Calculated properties

InB3N4 (Amm2), (010) in-plane biaxial strain of +0.75% / GGA-PBEsol / cell volume per atom 10 Å³ per atom